Computed values

At the HSE06 level, BaSbAsP (space group Cm, monoclinic) shows a cell volume (Z = 4) of 473.7 Å³.

At the HSE06 level, Au2CdSiTe4 (space group I-42m) shows a conventional cell volume (16 atoms) of 493.9 Å³ and a volume per atom of 30.87 Å³.

At the PBEsol level, HfSi4C5 (space group I-4, tetragonal) shows a volume of the unit cell (Z = 2) of 225.7 Å³.

According to PBEsol, hexagonal molybdenum monophosphide has a unit-cell volume of 28.29 Å³, a number of formula units Z of 1 and a volume per atom of 14.14 Å³.

At the r2SCAN level, Cu5NiSb2 (space group I4/mmm, tetragonal) shows a volume of the unit cell (Z = 2) of 225.0 Å³.

According to r2SCAN, La2CoIn (space group Cmcm, orthorhombic) has a unit cell volume (Z = 4) of 435.4 Å³ and a volume per atom of 27.21 Å³.

According to r2SCAN, MoFeIrPb (space group R3m, rhombohedral) (remark: doubtful) has a volume of the conventional unit cell (hexagonal axes, Z = 3) of 194.7 Å³.

At the r2SCAN level, Ba2Nb2O5 (space group P4/mmm, tetragonal) shows a cell volume V of 138.2 Å³ and a number of formula units Z of 1.

At the r²SCAN+rVV10 level, K2VSe2S (space group P-1) shows a cell volume V of 348.0 Å³ and a number of formula units Z of 2.

At the r²SCAN+rVV10 level, Te3SeO8 (space group P-1, triclinic) shows a volume of the conventional unit cell of 349.7 Å³ and a number of formula units Z of 2.

At the r2SCAN level, Ba3Ag3Al8 (space group Immm) shows a unit cell volume (Z = 2) of 690.5 Å³.

At the r2SCAN level, Ni6Pd (space group R-3, rhombohedral) shows a cell volume V (hexagonal axes) of 235.8 Å³ and a number of formula units Z of 3.